Calculated properties

Task: estimate the DFT-r2SCAN result for Sc₂MgZn₂ (#127).
Answer: absorption of a small sphere in water (400 to 700 nm) 28 μm²/μm³ and absorption of a small sphere in water (700 to 1350 nm) 6.5 μm²/μm³

Task: estimate the DFT-r2SCAN result for PdSe2S2 (P-1).
Answer: absorption of a small sphere in water (400 to 700 nm) 27 μm²/μm³ and absorption of a small sphere in water (700 to 1350 nm) 7.8 μm²/μm³

Task: estimate the DFT-r2SCAN result for Ta₂WMo (#123).
Answer: absorption of a small sphere in water (400 to 700 nm) 14 μm²/μm³ and absorption of a small sphere in water (700 to 1350 nm) 4.2 μm²/μm³

Task: estimate the DFT-r2SCAN result for BaCaZn (I4mm).
Answer: absorption of a small sphere in water (400 to 700 nm) 41 μm²/μm³ and absorption of a small sphere in water (700 to 1350 nm) 6.7 μm²/μm³